First-principles data

compound, system, method, remark, result
"amorphous hafnium-silicon-nitrogen-oxygen (18.2 at.% Hf, 18.2 at.% Si, 18.2 at.% N and 45.5 at.% O)", W_{Hf} defect, HSE06, this method missed its lab check in oxides; a learned potential made the glass; only 3 of 6 sites gave a value, SD of vertical charge transition level from E_VBM across defect sites (q: 0 → -1) 0.05 eV
"amorphous hafnium-silicon-oxygen (16.7 at.% Hf, 16.7 at.% Si and 66.7 at.% O)", Pt_{i} defect, HSE06, this method missed its lab check; a learned potential made the glass; often inside a band, SD of vertical charge transition level from E_VBM across defect sites (q: +2 → +3) 0.08 eV